DFT results

r²SCAN gives BaCa2WN4 (Pmn2_1, no. 31) a stiffness coefficient c11 of 131 GPa, a stiffness coefficient c12 of 87.7 GPa, a stiffness coefficient c13 of 83.0 GPa, a stiffness coefficient c22 of 98.7 GPa, a stiffness coefficient c23 of 53.4 GPa and a stiffness coefficient c33 of 110 GPa. r²SCAN predicts that Sr2P2TeO9 (P-1) (at 600 K) has an a-axis phonon thermal conductivity κ_ph of 0.89 W/m·K, a κ_ph ∥ b of 1.1 W/m·K and a κ_L along c of 1.0 W/m·K. r2SCAN+rVV10 predicts that Ni(001) on Sn-ended Zr2SnC(0001) (211 MAX structure) (remark: this method failed its lab check) has an ideal work of separation of 3.47 J m⁻², a work of adhesion W_ad (at most 2γ_metal) of 3.47 J m⁻² and a contact angle of 79 deg. r²SCAN gives Zr5NbRh4 (P4/mmm, no. 123) a stiffness coefficient c11 of 196 GPa, a stiffness coefficient c12 of 177 GPa, a stiffness coefficient c13 of 121 GPa, a stiffness coefficient c33 of 230 GPa, a stiffness coefficient c44 of 43.2 GPa and a stiffness coefficient c66 of 50.5 GPa. HSE gives AuNpO5 (C2/m, no. 12) a calculated minimum direct energy gap of 2.22 eV, a calculated band gap with SOC of 1.64 eV and a calculated direct band gap with SOC of 1.81 eV. r²SCAN gives ScZr2Ni (Cmcm, no. 63) a v_F (rms) of 2.56 10⁵ m/s, a plasma frequency ω_p along a of 2.75 eV, a plasma frequency ω_p along b of 3.15 eV and a c-axis plasma frequency of 2.52 eV. vdW-DF3-opt1 predicts that Sn4SiGe5 (Imm2, no. 44) has a DOS within ~0.2 eV of E_F of 0.092 states/eV per atom. GGA-PBEsol predicts that AsTe (I4/mmm) has an enthalpy of formation of 0.07 eV per atom. r²SCAN predicts that orthorhombic zinc silicon nitride (+3.6% shear strain between [001] and [100]) has a softest optical mode frequency at q = 0 (negative if unstable) of 144.8 cm⁻¹, a mean high-frequency relative permittivity of 4.800 and a n_avg (long-wavelength limit, mean over directions) of 2.191. Measurements on ZnSiN2 (Pna21) find a refractive index of 2.205 (film, at 676.4 nm, along c, TE max guided mode, assumed to be n_z). r2SCAN+rVV10 gives a Sr3BiN(110) (Pm-3m)/Si(110) (Fd-3m) junction, coincidence cell 4 an ideal work of separation of 1.31 J m⁻², a shortest distance across the interface of 1.73 Å and an interfacial dipole of -3.06 eV. HSE gives the (10-10) surface of Ca2Pd3Sb (P63/mmc) (14.5 Å film) a DOS within ~0.2 eV of E_F of 0.377 states/eV per atom. r²SCAN gives Mn3Al (I4/mmm, no. 139) a stiffness coefficient c11 of 157 GPa, a stiffness coefficient c12 of 83.3 GPa, a stiffness coefficient c13 of 68.6 GPa, a stiffness coefficient c33 of 147 GPa, a stiffness coefficient c44 of 110 GPa and a stiffness coefficient c66 of 97.8 GPa. rev-vdW-DF2+U predicts that BaInAlGe2 (P3m1, no. 156) has a DOS within ~0.2 eV of E_F of 0.128 states/eV per atom. GGA-PBEsol predicts that CuGaTi2O6 (R3) (remark: doubtful) has a direction-averaged hole mass m_h (harmonic mean) of 4.082 m_e. r2SCAN+rVV10 with HSE06 band edges gives the H interstitial (H_i) in Sr3Al2As4 (C2/c, no. 15) (in the growth that favours it most) a defect formation energy at the valence band maximum (q = +1) of 0.95 eV and a defect formation energy at the valence band maximum (q = -1) of 1.66 eV. r²SCAN predicts that Cd3Zn2SSe4 (R3m, no. 160) has a softest optical mode frequency at q = 0 (negative if unstable) of 25.50 cm⁻¹. DFT-LDA gives a Sc2S2Se(100) slab (Immm, no. 71) (14.9 Å film) (remark: doubtful: it includes the strain energy of another functional's geometry) a γ_surf of 1.13 J m⁻². r2SCAN+rVV10 gives RbBeInI4 (P2_1/m, no. 11) a per-atom electron population of the occupied Rb(4p) states of 6.0, a rubidium 4p band centre (filled states only, valence band top at zero) of -10.69 eV, a per-atom electron population of the occupied In(5s) states of 2.0, an indium 5s band centre (filled states only, valence band top at zero) of -2.55 eV, a per-atom electron population of the occupied In(5p) states of 0.9 and a per-atom electron population of the occupied I(5p) states of 5.3. r2SCAN+rVV10 predicts that RuTeS (P2_13, no. 198) has a calculated band gap E_g of 0.70 eV. r2SCAN with spin–orbit coupling gives conduction-band electrons in K2Se3 (dipotassium triselenide) (Cmc2_1, no. 36) (remark: The undoped crystal's own electrons and holes change the coefficient by 10 μV/K or more up to 10¹⁸ per cm³ at 900 K, and the second set's often at heavier doping and lower temperature too. Those values hang on the gap, and on giving electrons and holes the same relaxation time. r2SCAN usually makes a gap too narrow. HSE06 gives these bands a gap of 1.49 eV) a thermopower S with 1e+18 carriers/cm³ at 600 K of -579 uV/K, a thermopower S with 1e+19 carriers/cm³ at 600 K of -381 uV/K, a thermopower S with 1e+20 carriers/cm³ at 600 K of -192 uV/K and a thermopower S with 1e+21 carriers/cm³ at 600 K of -42 uV/K. r²SCAN gives Zr2Pd3Cu (P4mm) a NN Pd–Cu separation of 2.75 Å and a NN Zr–Pd separation of 2.75 Å. r2SCAN+rVV10 predicts that Zn2TeSe (I-42d) has a Zn-projected mean phonon frequency of 144 cm⁻¹, a Te-projected mean phonon frequency of 121 cm⁻¹ and a Se-projected mean phonon frequency of 159 cm⁻¹. r²SCAN gives Ni3RhSi4 (Pm, no. 6) a C_abs/V of a small sphere in water (400–700 nm) of 12 μm²/μm³ and a C_abs/V of a small sphere in water (700–1350 nm) of 6.7 μm²/μm³. r²SCAN gives Fe2Te3 (ferric telluride) (R-3, no. 148) a DOS within ~0.2 eV of E_F of 0.742 states/eV per atom, an electron spin polarization in an energy window around E_F of -26.16 % and a largest atomic spin magnetic moment of 2.784 μB.